Simulation summary

Na3V2MnO6 (sodium vanadium manganese oxide) (#2); PBE+U; volume of the conventional unit cell (Z = 1): 133.1 Å³
C3 Cr1 O6 (#2); r2SCAN+U+rVV10; unit cell volume: 843.2 Å³; number of atoms in the cell: 80
As3 B2 Ga1 (#186); PET-OMat-S (machine-learned potential); cell volume V (12 atoms): 202.4 Å³
C10H7Br2NO2 (P-1); r2SCAN+rVV10; cell volume V (Z = 2): 506.0 Å³